Within r2SCAN and r2SCAN+rVV10, Mg4Te3S (space group Pmm2) is found to have an electronic part of the relative permittivity (εel) of 4.78, an ionic contribution to the dielectric constant of 2.44, an index of refraction (n) of 2.19, a Δn of 0.003, a normal-incidence reflectance below the band gap of 0.139 and an electronic contribution to the polarizability of 32.2 Å³ per formula unit. stibnite antimony sulfide was studied in PBE0, where its electronic part of the relative permittivity (εel) equals 8.71. As measured, Sb2S3 (Pnma) has an electronic permittivity of 9.5 (along c, 320 K, infrared reflectance). Sr₂BN₂F (space group Pnma, orthorhombic) was studied in hybrid DFT (HSE06), where its electronic part of the relative permittivity (εel) equals 3.26, its index of refraction (n) equals 1.81, its Δn equals 0.130, its normal-incidence reflectance below the band gap equals 0.083 and its electronic contribution to the polarizability equals 10.1 Å³ per formula unit. Within r2SCAN and HSE06, Na₂Mn₂S₃ (space group C2/c, monoclinic) is found to have an electronic part of the relative permittivity (εel) of 4.20, an ionic contribution to the dielectric constant of 3.81, an index of refraction (n) of 2.05, a Δn of 0.108, a normal-incidence reflectance below the band gap of 0.118 and an electronic contribution to the polarizability of 18.2 Å³ per formula unit. Ba₃OS₂ (space group P3̄m1, trigonal) was studied in hybrid DFT (HSE06), where its electronic part of the relative permittivity (εel) equals 4.24, its index of refraction (n) equals 2.06, its Δn equals 0.012, its normal-incidence reflectance below the band gap equals 0.120 and its electronic contribution to the polarizability equals 21.0 Å³ per formula unit. Within hybrid DFT (HSE06), Tl4CdI6 (space group P4/mnc) is found to have an electronic part of the relative permittivity (εel) of 5.96, an index of refraction (n) of 2.44, a Δn of 0.005, a normal-incidence reflectance below the band gap of 0.175 and an electronic contribution to the polarizability of 59.8 Å³ per formula unit. PSe (space group P2₁/c, monoclinic) was studied in hybrid DFT (HSE06), where its electronic part of the relative permittivity (εel) equals 5.84, its index of refraction (n) equals 2.42, its Δn equals 0.495, its normal-incidence reflectance below the band gap equals 0.172 and its electronic contribution to the polarizability equals 7.77 Å³ per formula unit. BiAs2S4 (space group P1) was studied in hybrid DFT (HSE06), where its electronic part of the relative permittivity (εel) equals 8.88, its index of refraction (n) equals 2.98, its Δn equals 0.373, its normal-incidence reflectance below the band gap equals 0.247 and its electronic contribution to the polarizability equals 29.8 Å³ per formula unit. Within hybrid DFT (HSE06), Ni₃Mo₂O₈(TeO₃) (space group C2/m, monoclinic) is found to have an electronic part of the relative permittivity (εel) of 4.36, an index of refraction (n) of 2.09, a Δn of 0.114, a normal-incidence reflectance below the band gap of 0.124 and an electronic contribution to the polarizability of 26.0 Å³ per formula unit. Sr₂CaTeO₆ (space group P2₁/c, monoclinic) was studied in hybrid DFT (HSE06), where its electronic part of the relative permittivity (εel) equals 3.31, its index of refraction (n) equals 1.82, its Δn equals 0.009, its normal-incidence reflectance below the band gap equals 0.085 and its electronic contribution to the polarizability equals 14.5 Å³ per formula unit. Within r2SCAN+U and HSE06, La₂CuFeO₆ (space group P2₁/c, monoclinic) is found to have an electronic part of the relative permittivity (εel) of 8.17, an ionic contribution to the dielectric constant of 21.0, an index of refraction (n) of 2.86, a Δn of 0.065, a normal-incidence reflectance below the band gap of 0.232 and an electronic contribution to the polarizability of 19.9 Å³ per formula unit. BaSr₂CrO₅ (space group I4/mcm, tetragonal) was studied in hybrid DFT (HSE06), where its electronic part of the relative permittivity (εel) equals 3.76, its index of refraction (n) equals 1.94, its Δn equals 0.081, its normal-incidence reflectance below the band gap equals 0.102 and its electronic contribution to the polarizability equals 15.9 Å³ per formula unit. MgHfO3 (space group Cmcm) was studied in hybrid DFT (HSE06), where its electronic part of the relative permittivity (εel) equals 3.80, its index of refraction (n) equals 1.95, its Δn equals 0.042, its normal-incidence reflectance below the band gap equals 0.104 and its electronic contribution to the polarizability equals 6.77 Å³ per formula unit. Within DFT (r2SCAN), Ba₃In₂O₅Cl₂ (space group I4/mmm, tetragonal) is found to have an electronic part of the relative permittivity (εel) of 3.85, an ionic contribution to the dielectric constant of 20.4, an index of refraction (n) of 1.96, a Δn of 0.055, a normal-incidence reflectance below the band gap of 0.106 and an electronic contribution to the polarizability of 26.5 Å³ per formula unit. Within PBE0, Ca3Al2O6 (space group I4/mmm) is found to have an electronic part of the relative permittivity (εel) of 3.23, a wavenumber of the lowest optical phonon at the Γ point of 128 cm-1 and an ω_max(Γ) with LO–TO splitting of 831 cm-1. Within hybrid DFT (HSE06), MgCdSe₂ (space group P3m1, trigonal) is found to have an electronic part of the relative permittivity (εel) of 5.03, an index of refraction (n) of 2.24, a Δn of 0.010, a normal-incidence reflectance below the band gap of 0.147 and an electronic contribution to the polarizability of 14.9 Å³ per formula unit.